compound; symmetry; system; theory; remark; result
AlAsInP(100); No. 31; 4.1 Å thin film; HSE06@PBE; -; VBM depth below vacuum 6.0 eV
InS; No. 194; at T = 300 K; r2SCAN+rVV10; -; "50% quantile of the κL-weighted phonon frequency distribution for a 100 nm grain size 62 1/cm; 90% quantile of the κL-weighted phonon frequency distribution for a 100 nm grain size 99 1/cm"
amorphous HfO2; -; Te on Hf's site, mean over sites; HSE; "this method failed its lab check; a learned potential made the glass"; "U_eff (q = +1) -0.76 eV; U_eff (q = 0) 2.25 eV"
Al3CuPt4Y2; No. 115; -; r²SCAN; -; "3p-projected electron count per Al site in the occupied bands 2.3; centroid of the occupied Al 3p PDOS (EF = 0) -3.63 eV"
NNbTi; No. 129; -; AM05; -; density of states N(E) averaged over approximately EF ± 0.4 eV 0.581 states/eV per atom
Sc2In4O9; P-3c1; -; r2SCANh; -; "electronic dielectric constant 4.10; frequency of the softest optical mode at the Brillouin-zone center 78 1/cm; highest Γ-point phonon frequency including LO–TO splitting 665 1/cm"
La2Mg3Sn2; No. 12; -; r²SCAN; -; "L* (CIELAB colour) 78; CIELAB a* (+ red, − green) 1; b* (CIELAB color) 1; metric chroma C*ab 1"
Nb4As3; Cmcm; -; r²SCAN; -; "real relative permittivity (n² − k²) at 633 nm 0.88; imaginary part of the dielectric function at 633 nm 21"